Calculated properties

Crystal, Symmetry, System, Functional, Remark, Result
ThSr₂S₄, Cmmm, -, r2SCAN meta-GGA, -, calculated minimum direct band gap 3.201 eV
Nb14WRh, Cmmm, -, r2SCAN meta-GGA, -, unscreened plasma energy of the conduction electrons 6.02 eV; minimum Drude plasma frequency over polarization directions 5.16 eV; lowest plasmon energy ħω_pl 10.98 eV; plasmonic figure of merit −ε′/ε″ at 633 nm 0.30; absorptance averaged over the solar spectrum in the opaque limit 30 %; luminous transmittance T_lum for a 10 nm thin film 18 %
indium monotelluride, R3m, "vacant Te site (Va_Te), site 3a at 0 0 0.49", r2SCAN+rVV10 with HSE06 band edges, further charges may be stable, emission linewidth at 300 K for hole capture by the -2 charge state 0.25 eV
PdCs₂H₂, Pnnm, -, r2SCAN+rVV10, -, number of electrons in occupied 5p states per Cs atom 6.0; centre of gravity of the occupied Cs 5p states with respect to the top of the valence band -8.78 eV; number of electrons in occupied 4d states per Pd atom 9.6; centre of gravity of the occupied Pd 4d states with respect to the top of the valence band -0.75 eV; number of electrons in occupied 1s states per H atom 1.4; centre of gravity of the occupied H 1s states with respect to the top of the valence band -2.38 eV